Within rVV10, LaCoGe3 (I4mm) is found to have a unit cell volume of 195.4 Å³ and a number of formula units Z of 2. SrCaFeO4 (I4mm) was studied in r2SCAN+U, where its unit cell volume (Z = 2) equals 175.6 Å³. Within PET-OMat-S+D3(BJ) (machine-learned potential), 87R-SiC (R3m) is found to have a unit cell volume (hexagonal axes, 174 atoms) of 1786 Å³ and a volume per atom of 10.27 Å³. Ag3VS4 (I-42m) was studied in DFT-r2SCAN, where its unit cell volume (16 atoms) equals 354.7 Å³ and its volume per atom equals 22.17 Å³. Within DFT-r2SCAN, LaPaTi2N4 (Pmmn) is found to have a unit cell volume of 211.5 Å³ and a number of atoms in the cell of 16. Zn2SiSe4 (I-42m) was studied in DFT-r2SCAN, where its unit cell volume (14 atoms) equals 335.4 Å³ and its volume per atom equals 23.96 Å³. RuPd5GeSi2 (Amm2) was studied in DFT-r2SCAN, where its unit cell volume (18 atoms) equals 261.0 Å³ and its volume per atom equals 14.50 Å³. MgCd2Ni2O5 (Cm) was studied in DFT-PBEsol, where its unit cell volume equals 243.1 Å³, its number of formula units Z equals 2 and its volume per atom equals 12.15 Å³. Zr2Zn (I4/mmm) was studied in DFT-PBEsol, where its unit cell volume (6 atoms) equals 118.1 Å³ and its volume per atom equals 19.68 Å³. InSc2AlS6 (R3) was studied in DFT-PBEsol, where its unit cell volume (hexagonal axes) equals 600.4 Å³ and its number of formula units Z equals 3. In2SeS (Cm) was studied in r2SCAN+rVV10, where its unit cell volume equals 671.0 Å³ and its number of formula units Z equals 6. LiMgSn (F-43m) was studied in DFT-r2SCAN, where its unit cell volume equals 298.8 Å³, its number of atoms in the cell equals 12 and its volume per atom equals 24.90 Å³. Within DFT-r2SCAN, In5Ga2P7 (I-4m2) is found to have a unit cell volume (28 atoms) of 675.1 Å³. PbSiS4 (I-4) was studied in DFT-PBEsol, where its unit cell volume (12 atoms) equals 306.3 Å³. Sr2InAlO5 (P2_1/c) was studied in DFT-r2SCAN, where its unit cell volume (Z = 4) equals 504.4 Å³. Within DFT-r2SCAN, In2O3 (C2/m) is found to have a unit cell volume (Z = 6) of 367.3 Å³.